First-principles data

## alpha-PbO2-type GeO2 (Pbcn)
r2SCAN results
electron mass (along c): 0.24 m_e
electron mass (along b): 0.25 m_e
electron mass (along a): 0.26 m_e

## monoclinic V3(PO4)2 (P2_1/c)
r²SCAN+U results
mean electron mass: 0.83 electron masses

## α-TeO2 (P4_12_12), Sn_Te
r²SCAN with HSE06 band edges results
remark: further charges may be stable
emission width at 300 K (hole capture at charge -1): 0.61 eV

## cubic CdHf3N4 (Pm-3m)
BEEF-vdW results
remark: without LO-TO splitting
top optical phonon: 551 cm⁻¹

## Ca2PdBi2 (C2/m)
r²SCAN+rVV10 results
electrons per atom (filled shells, Pd 4d): 9.5
band centre from the Fermi level (filled shells, Pd 4d): -2.96 eV
electrons per atom (filled shells, Bi 6s): 1.8
band centre from the Fermi level (filled shells, Bi 6s): -11.12 eV
electrons per atom (filled shells, Bi 6p): 4.2
band centre from the Fermi level (filled shells, Bi 6p): -2.62 eV

## Ga3AlP4 (I-42m)
HSE06 results
volume: 20.4 Å³ per atom

## Zn(NH3)CO3 (Pna21), N on O's site, site 4a at 0.01 0.11 0.72
HSE06 results
transition level above valence band (0/-1): 2.89 eV
transition level below conduction band (0/-1): 2.91 eV

## EuTaO4 (P2/c), at 300 K
r2SCAN results
cubic forces at classical thermal displacements percent of harmonic: 15
four phonon percent of heat carrying phonons scattering: 4
tunnelling percent of conductivity: 4

## amorphous O60Sr20Ti20, N_i, average over sites
HSE06 results
remark: this method missed its lab check; a learned potential made the glass
vertical level above valence band (charge -1 to 0): 1.11 eV
vertical level below conduction band (charge -1 to 0): 3.69 eV
vertical level above valence band (charge -2 to -1): 0.79 eV
vertical level below conduction band (charge -2 to -1): 4.02 eV
vertical level above valence band (charge -2 to -3): 4.12 eV
vertical level below conduction band (charge -2 to -3): 0.68 eV

## Y/GaAs(001) Schottky contact
r²SCAN with HSE06 band edges results
remark: this method failed a lab check: a barrier's change between two contacts on one III–V crystal; this method failed a lab check: a barrier's change between two nitrides or other such compounds on Si or Ge
electron barrier: 0.24 eV
hole barrier: 0.98 eV
measured: Y on GaAs: Schottky barrier for electrons 0.71 eV (film, 1e+16 carriers per cm³, MOCVD-grown GaAs, metal deposited in UHV, I-V)

## ZrF4 (P42/m)
r2SCAN results
hole mass (in the ab plane): 3.1 m_e

## monoclinic NbMo (C2/m)
r2SCAN results
density of states within about 0.2 eV of the Fermi level: 0.632 states/eV per atom
Drude plasma energy (mean over directions): 7.208 eV
resistivity times mean free path, ρλ (mean over directions): 7.414 10⁻¹⁶ Ω m²

## tetragonal Na5CuO2Te (P4/mmm)
HSE06 results
mean electron mass: 0.53 electron masses

## orthorhombic Mo2B3 (Cmcm)
PBEsol+DMFT results
largest lasting moment of a d shell in the paramagnet: 0.125 μB
largest instantaneous moment of a d shell: 1.728 μB
mass enhancement of the quasiparticles: 1.089

## monoclinic BeGeAsP (Cc), at 600 kelvin
r2SCAN results
lattice thermal conductivity within one 100 nm grain (a): 9.1 W/(m K)
lattice thermal conductivity within one 100 nm grain (b): 8.4 W/(m K)
lattice thermal conductivity within one 100 nm grain (c): 9.4 W/(m K)

## tetragonal Ti4Co5Ga (P4/mmm)
r²SCAN + spin-orbit coupling results
spin magnetisation: 0.36 T

## tetragonal SrAg2GaS4 (I-42m)
r2SCAN results
plasma frequency: 2.16 eV
rms Fermi velocity: 2.92 ×10⁵ m/s
resistivity times mean free path: 35.8 ×10⁻¹⁶ Ω m²
lowest plasma frequency: 1.55 eV
highest plasma frequency: 2.41 eV
resistivity times mean free path along best axis: 30.9 ×10⁻¹⁶ Ω m²

## Tl6I5Br (C2/m)
r²SCAN shifted to the HSE06 gap + spin-orbit coupling results
refractive index at long wavelengths: 2.45
electronic permittivity: 6.00
refractive index at 589 nm: 2.76
birefringence at long wavelengths: 0.011
birefringence at 589 nm: 0.017
onset of direct absorption at 1 per μm: 2.34 eV

## monoclinic Ti5O9 (C2/m), spin-orbit: if heavy
linear response in r²SCAN results
electron-phonon coupling λ: 0.59

## SmVO4 (I41/amd)
r2SCAN results
quadrupole coupling size (O): 1.21 MHz
highest NQR line (O): 0.340 MHz

## rhombohedral CsAuBr2 (R-3m)
r²SCAN + spin-orbit coupling results
valence spin splitting: 0.00 meV
valence spin splitting coefficient α: 0.00 eV Å
conduction spin splitting: 0.00 meV
conduction spin splitting coefficient α: 0.00 eV Å

## AuCoCl3 (Cmc21), on the lattice of AgCoCl3
r²SCAN+D3(BJ) results
calculated band gap: 1.05 eV

## tetragonal Fe2Rh4ZnGa (P4/mmm)
r2SCAN results
interband ε2 (0.5 eV): 6.6
interband ε2 (0.75 eV): 11
interband ε2 (1 eV): 16
interband ε2 (1.25 eV): 24
interband ε2 (1.5 eV): 34
interband ε2 (2 eV): 32

## tetragonal HoB4 (P4/mbm), valence-band holes
r²SCAN + spin-orbit coupling results
remark: The undoped crystal's own electrons and holes change the coefficient by 10 μV/K or more up to 10²¹ per cm³ at 300 K, up to 10²¹ at 600 K and up to 10²¹ at 900 K, and the second set's often at heavier doping and lower temperature too. Those values hang on the overlap, and on giving electrons and holes the same relaxation time. r2SCAN can close a real gap
Seebeck coefficient at 600 K (doping 1e+18 per cm³): 2 μV/K
Seebeck coefficient at 600 K (doping 1e+19 per cm³): 2 μV/K
Seebeck coefficient at 600 K (doping 1e+20 per cm³): 2 μV/K
Seebeck coefficient at 600 K (doping 1e+21 per cm³): 6 μV/K

## CaTiF6 (C2/m), (010) surface, 11.6 Å film
LDA results
surface energy: 0.62 J/m²

## (011)-oriented monoclinic SrMn(SeO3)2 surface (P2_1/c), outermost layer O, subsurface Mn
r²SCAN+U results
outer atoms move out from slab middle (O): -0.05 Å

## triclinic C14H13BN6ORuS (P-1)
r²SCAN+rVV10 shifted to the HSE06 gap results
refractive index at 589 nm (at 15° from b): 1.76
refractive index at 589 nm (at 44° from a): 1.90
refractive index at 589 nm (at 37° from c): 2.01

## clinopyroxene CaMnSi2O6
r²SCAN+U results
largest atomic moment: 4.22 μB
magnetisation: 0.00 T
lead of parallel spins over the best other order: -9 meV per magnetic atom

## monoclinic Ca2ScMoO6 (C2/m)
MS-PBEl results
density of states within about 0.2 eV of the Fermi level: 0.182 states/eV per atom

## tetragonal Cs2V3O8 (P4bm)
r²SCAN+U results
magnetisation: 0.048 T

## tetragonal CrOF3 (P4_1)
r²SCAN+U results
site moments (Cr): 0.89 μB
site moments (O): -0.26 μB

## rhombohedral Cs4La3CeS8 (R-3m)
r²SCAN+rVV10 results
mean electron mass: 0.64 electron masses